{"compound": "HZO (HfZrO₄)", "space_group": "P2₁, monoclinic", "system": "(111)-oriented surface", "method": "r2SCAN meta-GGA", "remark": "may be polar", "surface energy γ [J/m2]": 1.6}
{"compound": "tetragonal BaCaSn₆(112) surface", "space_group": "P4/mmm, tetragonal", "method": "r2SCAN meta-GGA", "surface energy γ [J/m2]": 0.3}
{"compound": "hexagonal V₂W₄B₂C₅(101̄0) surface", "space_group": "P6̄m2, hexagonal", "method": "r2SCAN meta-GGA", "surface energy γ [J/m2]": 3.3}
{"compound": "tetragonal Sc₄ZrZn(110) surface", "space_group": "P4/mmm, tetragonal", "system": "6.8 Å thick", "method": "r2SCAN+D3(BJ)-ATM", "surface energy γ [J/m2]": 1.5}
{"compound": "orthorhombic Cs₂AlTi₂BO₈(010) surface", "space_group": "Pna2₁, orthorhombic", "method": "r2SCAN meta-GGA", "surface energy γ [J/m2]": 0.7}
{"compound": "orthorhombic ErYAl₂O₆(201) surface", "space_group": "Pmc2₁, orthorhombic", "method": "r2SCAN meta-GGA", "surface energy γ [J/m2]": 1.9}
{"compound": "trigonal Ge₂TeO₆(0001) surface", "space_group": "P31m, trigonal", "method": "r2SCAN+D4", "remark": "may be polar", "surface energy γ [J/m2]": 1.0}
{"compound": "IrTe5", "space_group": "C2/m", "system": "(010) surface, 8.1 Å film", "method": "r2SCAN meta-GGA", "surface energy γ [J/m2]": 0.6}
{"compound": "tetragonal MnCuAs", "space_group": "P4/nmm", "system": "(001) surface", "method": "r2SCAN meta-GGA", "surface energy γ [J/m2]": 0.8}
{"compound": "fluorite-type nickel disilicide(100) surface", "system": "terminated by a half layer of Ni over 2 Si", "method": "r2SCAN meta-GGA", "surface energy γ [J/m2]": 1.5}
{"compound": "tetragonal SrRh₂Ge₂(103) surface", "space_group": "I4/mmm, tetragonal", "system": "terminated by Rh over Ge", "method": "r2SCAN meta-GGA", "surface energy γ [J/m2]": 1.1}
{"compound": "Ca2SiO3(OH)2", "space_group": "Pbca", "system": "(001) surface, ending in Ca over O", "method": "r2SCAN meta-GGA", "surface energy γ [J/m2]": 1.1}
{"compound": "tetragonal Al₂WO₆(110) surface", "space_group": "P4₂/mnm, tetragonal", "system": "terminated by O (out of 3 O) over 2 O (out of 3 O) and Al₄W₂O₆", "method": "r2SCAN meta-GGA", "surface energy γ [J/m2]": 1.0}
{"compound": "eta carbide (Fe₂C)", "system": "(111)-oriented surface", "method": "r2SCAN meta-GGA", "surface energy γ [J/m2]": 2.0}
{"compound": "calcium ferrite-type CaAl₂O₄(111) surface", "method": "r2SCAN meta-GGA", "surface energy γ [J/m2]": 1.7}
{"compound": "trigonal AgCu₂(0001) surface", "space_group": "P3₁12, trigonal", "system": "13.0 Å thick", "method": "HSEsol", "remark": "doubtful: it includes the strain energy of another functional's geometry", "surface energy γ [J/m2]": 1.2}
{"compound": "tetragonal Ti₅PdSb₂(100) surface", "space_group": "I4/mcm, tetragonal", "system": "10.4 Å thick", "method": "r2SCAN meta-GGA", "surface energy γ [J/m2]": 1.5}
{"compound": "trigonal HfNb₂C₃(0001) surface", "space_group": "P3̄m1, trigonal", "system": "terminated by a half layer of Hf over C", "method": "r2SCAN meta-GGA", "surface energy γ [J/m2]": 3.9}
{"compound": "rhombohedral MgTi₄Co₅(101̄4) surface", "space_group": "R3̄m, rhombohedral", "method": "r2SCAN meta-GGA", "surface energy γ [J/m2]": 2.5}
{"compound": "LaSn", "space_group": "Cmcm", "system": "(001) surface", "method": "r2SCAN meta-GGA", "surface energy γ [J/m2]": 0.8}
{"compound": "tetragonal germanium ditelluride (GeTe₂)", "space_group": "I4̄2d, tetragonal", "system": "(103)-oriented surface", "method": "r2SCAN+rVV10", "surface energy γ [J/m2]": 0.4}
{"compound": "Li4Ag3Se", "space_group": "Cmcm", "system": "(130) surface", "method": "r2SCAN meta-GGA", "surface energy γ [J/m2]": 0.6}
{"compound": "cubic GdNi₂(111) surface", "space_group": "Fd3̄m, cubic", "method": "r2SCAN meta-GGA", "surface energy γ [J/m2]": 1.6}
{"compound": "tetragonal TiVCo₂SnBi(100) surface", "space_group": "P4̄m2, tetragonal", "system": "spin-restricted", "method": "r2SCAN meta-GGA", "remark": "may be polar", "surface energy γ [J/m2]": 1.9}